Calculated properties

DFT (r2SCAN) gives tetragonal BaSc₂TiRu₂Ge [P4/nmm, #129] a unit-cell volume (14 atoms) of 294.1 Å³.

hybrid DFT (HSE06) gives tetragonal HfTiPd [P4/nmm, #129] a unit-cell volume of 106.1 Å³, a number of formula units Z of 2 and a volume per atom of 17.68 Å³.

r2SCAN+D4 predicts that hexagonal Hf₄AsN₄Br₂ [P6₃/mmc, #194] has a unit-cell volume (22 atoms) of 372.5 Å³.

PBE+D3(BJ) gives CuAlCl4 [P2/m] a unit-cell volume (6 atoms) of 124.8 Å³ and a volume per atom of 20.79 Å³.

TM gives orthorhombic Zr₄C₃N [Cmmm, #65] a unit-cell volume (Z = 2) of 203.1 Å³.

DFT (r2SCAN) predicts that hexagonal Ta₂GaN [P6₃/mmc, #194] has a unit-cell volume (8 atoms) of 108.9 Å³.

DFT (r2SCAN) gives tetragonal Nb₅VW₂ [I4/mmm, #139] a unit-cell volume (Z = 2) of 271.5 Å³.

DFT (r2SCAN) gives Ba4MnFeTa2O12 [P42/mmc] a unit-cell volume of 536.8 Å³ and a number of atoms in the cell of 40.

GAM gives tetragonal Hf₄CoZn [P4/mmm, #123] a unit-cell volume (Z = 1) of 114.4 Å³.

r2SCAN+rVV10 gives cristobalite-type BPO₄ [I4̄, #82] a unit-cell volume (12 atoms) of 123.4 Å³.

r2SCAN+rVV10 gives trigonal NaAu₃S₂ [P3̄m1, #164] a unit-cell volume (6 atoms) of 145.1 Å³.

DFT (r2SCAN) gives tetragonal Ra₅Ge₃ [I4/mcm, #140] a unit-cell volume of 1335 Å³, a number of formula units Z of 4 and a volume per atom of 41.71 Å³.

DFT (LDA) gives orthorhombic Fe₆Sn₃SiGe₂ [Immm, #71] a unit-cell volume (Z = 2) of 303.8 Å³.

DFT (LDA) predicts that hexagonal Pd₂Ir₂GeSi [P6̄m2, #187] has a unit-cell volume of 82.00 Å³ and a number of formula units Z of 1.

hybrid DFT (HSE06) predicts that tetragonal OsB [I4₁md, #109] has a unit-cell volume of 81.79 Å³, a number of atoms in the cell of 8 and a volume per atom of 10.22 Å³.

DFT (r2SCAN) predicts that tetragonal Hf₂TaAu [P4/mmm, #123] has a unit-cell volume of 78.60 Å³ and a number of atoms in the cell of 4.

SevenNet-l3i5 (machine-learned potential) predicts that rhombohedral RbYIn₂Br₆ [R3, #146] has a unit-cell volume (hexagonal axes) of 1279 Å³ and a number of atoms in the cell of 30.

DFT (r2SCAN) predicts that hexagonal Ta₂Mn₃Ge [P6₃/mmc, #194] has a unit-cell volume (Z = 2) of 167.3 Å³.

r2SCAN+U gives orthorhombic V(OH)F [P2₁2₁2₁, #19] a unit-cell volume (Z = 4) of 152.6 Å³.

DFT (PBE) gives monoclinic CuInP₂S₆ [Cc, #9] a unit-cell volume (Z = 4) of 988.4 Å³ and a volume per atom of 24.71 Å³.

PET-OMAD-S (machine-learned potential) gives Ti2Pd [P4/nmm] a unit-cell volume (6 atoms) of 94.72 Å³.

DFT (r2SCAN) predicts that cubic SrWO₃ [Pm3̄m, #221] has a unit-cell volume of 63.45 Å³ and a number of formula units Z of 1.

optB86b-vdW predicts that tetragonal NdAlGe [I4₁md, #109] has a unit-cell volume of 264.2 Å³ and a number of formula units Z of 4.

HSEsol predicts that monoclinic K₂TlSc₃O₆ [C2/m, #12] has a unit-cell volume (Z = 2) of 327.4 Å³.

DFT (r2SCAN) predicts that monoclinic Ba₂CuPO [P2₁/m, #11] has a unit-cell volume of 236.9 Å³ and a number of atoms in the cell of 10.

DFT (r2SCAN) gives tetragonal V₇Mo [I4/mmm, #139] a unit-cell volume of 217.0 Å³ and a number of atoms in the cell of 16.

DFT (r2SCAN) predicts that CaMgPt6 [Fm-3m] has a unit-cell volume of 511.7 Å³ and a number of atoms in the cell of 32.

DFT (LDA) gives NiAs-type MnSe [P6₃/mmc, #194] a unit-cell volume (4 atoms) of 69.16 Å³ and a volume per atom of 17.29 Å³.

MACE-MPA-0 (machine-learned potential) gives cubic Sc₃In [Pm3̄m, #221] a unit-cell volume (Z = 1) of 93.87 Å³.

DFT (PBEsol) predicts that monoclinic NiGe [C2/m, #12] has a unit-cell volume of 106.5 Å³ and a number of atoms in the cell of 8.

DFT (PBEsol) predicts that TaWGeSi3 [Cm] has a unit-cell volume (12 atoms) of 170.6 Å³.

DFT (r2SCAN) gives Cd4Hg2S3Se3 [P-3m1] a unit-cell volume of 263.9 Å³ and a number of atoms in the cell of 12.